r2SCAN gives PdPtZn3 in Cmcm an orbital-resolved DOS at E$_F$ for Pd 4d (eV⁻¹ per Pd atom) of 0.22, an orbital-resolved DOS at E$_F$ for Pt 5d (eV⁻¹ per Pt atom) of 0.26 and an orbital-resolved DOS at E$_F$ for Zn 3d (eV⁻¹ per Zn atom) of 0.007.
r²SCAN+rVV10 predicts that intermetallic Y$_2$SnBi in #63 has an orbital-resolved DOS at E$_F$ for Y 4d (eV⁻¹ per Y atom) of 0.47, an orbital-resolved DOS at E$_F$ for Sn 5s (eV⁻¹ per Sn atom) of 0.004, an orbital-resolved DOS at E$_F$ for Sn 5p (eV⁻¹ per Sn atom) of 0.33, an orbital-resolved DOS at E$_F$ for Bi 6s (eV⁻¹ per Bi atom) of 0.001 and an orbital-resolved DOS at E$_F$ for Bi 6p (eV⁻¹ per Bi atom) of 0.086.
r2SCAN predicts that titanium copper gold nitride (Ti$_4$CuAuN$_2$) in #187 has an orbital-resolved DOS at E$_F$ for Ti 3d (eV⁻¹ per Ti atom) of 0.54, an orbital-resolved DOS at E$_F$ for Cu 3d (eV⁻¹ per Cu atom) of 0.15, an orbital-resolved DOS at E$_F$ for Au 5d (eV⁻¹ per Au atom) of 0.061 and an orbital-resolved DOS at E$_F$ for N 2p (eV⁻¹ per N atom) of 0.042.
r2SCAN predicts that barium gold germanide (Ba$_6$Au$_3$Ge) in #11 has an orbital-resolved DOS at E$_F$ for Ba 5d (eV⁻¹ per Ba atom) of 0.67, an orbital-resolved DOS at E$_F$ for Au 5d (eV⁻¹ per Au atom) of 0.024, an orbital-resolved DOS at E$_F$ for Ge 4s (eV⁻¹ per Ge atom) of 0.024 and an orbital-resolved DOS at E$_F$ for Ge 4p (eV⁻¹ per Ge atom) of 0.66.
r2SCAN predicts that intermetallic MgCo$_2$Ga$_2$ in #127 has an orbital-resolved DOS at E$_F$ for Co 3d (eV⁻¹ per Co atom) of 0.55, an orbital-resolved DOS at E$_F$ for Ga 4s (eV⁻¹ per Ga atom) of 0.012 and an orbital-resolved DOS at E$_F$ for Ga 4p (eV⁻¹ per Ga atom) of 0.15.
r2SCAN gives Ni5Si3 in P63/mcm an orbital-resolved DOS at E$_F$ for Ni 3d (eV⁻¹ per Ni atom) of 0.39 and an orbital-resolved DOS at E$_F$ for Si 3p (eV⁻¹ per Si atom) of 0.26.
r2SCAN predicts that ScTi2NiIr2Al3 in Amm2 has an orbital-resolved DOS at E$_F$ for Sc 3d (eV⁻¹ per Sc atom) of 0.56, an orbital-resolved DOS at E$_F$ for Ti 3d (eV⁻¹ per Ti atom) of 0.91, an orbital-resolved DOS at E$_F$ for Ni 3d (eV⁻¹ per Ni atom) of 0.48, an orbital-resolved DOS at E$_F$ for Ir 5d (eV⁻¹ per Ir atom) of 0.33 and an orbital-resolved DOS at E$_F$ for Al 3p (eV⁻¹ per Al atom) of 0.48.
r2SCAN gives La2Ni4Sb3As in P-4m2 an orbital-resolved DOS at E$_F$ for As 4p (eV⁻¹ per As atom) of 0.20.
r2SCAN gives monoclinic BaIrO$_3$ in #12 an orbital-resolved DOS at E$_F$ for Ba 5d (eV⁻¹ per Ba atom) of 0.043, an orbital-resolved DOS at E$_F$ for Ir 5d (eV⁻¹ per Ir atom) of 0.84 and an orbital-resolved DOS at E$_F$ for O 2p (eV⁻¹ per O atom) of 0.21.
r2SCAN gives yttrium gold carbide (Y$_6$Au$_2$C) in #14 an orbital-resolved DOS at E$_F$ for Y 4d (eV⁻¹ per Y atom) of 1.30, an orbital-resolved DOS at E$_F$ for Au 5d (eV⁻¹ per Au atom) of 0.082 and an orbital-resolved DOS at E$_F$ for C 2p (eV⁻¹ per C atom) of 0.22.
r2SCAN gives Sr2CuAu3Al4 in P-4m2 an orbital-resolved DOS at E$_F$ for Sr 4d (eV⁻¹ per Sr atom) of 0.60, an orbital-resolved DOS at E$_F$ for Cu 3d (eV⁻¹ per Cu atom) of 0.11, an orbital-resolved DOS at E$_F$ for Au 5d (eV⁻¹ per Au atom) of 0.094 and an orbital-resolved DOS at E$_F$ for Al 3p (eV⁻¹ per Al atom) of 0.58.
r2SCAN gives intermetallic Y$_3$Rh$_2$Ag in #123 an orbital-resolved DOS at E$_F$ for Y 4d (eV⁻¹ per Y atom) of 0.56, an orbital-resolved DOS at E$_F$ for Rh 4d (eV⁻¹ per Rh atom) of 0.45 and an orbital-resolved DOS at E$_F$ for Ag 4d (eV⁻¹ per Ag atom) of 0.058.
r2SCAN predicts that intermetallic ZrRh$_4$Zn$_2$Ga in #123 has an orbital-resolved DOS at E$_F$ for Zr 4d (eV⁻¹ per Zr atom) of 0.22, an orbital-resolved DOS at E$_F$ for Rh 4d (eV⁻¹ per Rh atom) of 0.28, an orbital-resolved DOS at E$_F$ for Zn 3d (eV⁻¹ per Zn atom) of 0.005, an orbital-resolved DOS at E$_F$ for Ga 4s (eV⁻¹ per Ga atom) of 0.005 and an orbital-resolved DOS at E$_F$ for Ga 4p (eV⁻¹ per Ga atom) of 0.13.
r2SCAN predicts that strontium tantalum oxide (SrTaO$_3$) in #62 has an orbital-resolved DOS at E$_F$ for Sr 4d (eV⁻¹ per Sr atom) of 0.068, an orbital-resolved DOS at E$_F$ for Ta 5d (eV⁻¹ per Ta atom) of 0.95 and an orbital-resolved DOS at E$_F$ for O 2p (eV⁻¹ per O atom) of 0.050.
r²SCAN+rVV10 gives barium calcium indium telluride (Ba$_2$CaInTe$_5$) in #36 an orbital-resolved DOS at E$_F$ for Ba 5d (eV⁻¹ per Ba atom) of 0.10, an orbital-resolved DOS at E$_F$ for Ca 3d (eV⁻¹ per Ca atom) of 0.10, an orbital-resolved DOS at E$_F$ for In 5s (eV⁻¹ per In atom) of 0.008, an orbital-resolved DOS at E$_F$ for In 5p (eV⁻¹ per In atom) of 0.061, an orbital-resolved DOS at E$_F$ for Te 5s (eV⁻¹ per Te atom) of 0.006 and an orbital-resolved DOS at E$_F$ for Te 5p (eV⁻¹ per Te atom) of 0.85.
r2SCAN predicts that scandium titanium zinc nitride (ScTi$_2$ZnN) in #123 has an orbital-resolved DOS at E$_F$ for Sc 3d (eV⁻¹ per Sc atom) of 0.44, an orbital-resolved DOS at E$_F$ for Ti 3d (eV⁻¹ per Ti atom) of 0.91, an orbital-resolved DOS at E$_F$ for Zn 3d (eV⁻¹ per Zn atom) of 0.016 and an orbital-resolved DOS at E$_F$ for N 2p (eV⁻¹ per N atom) of 0.033.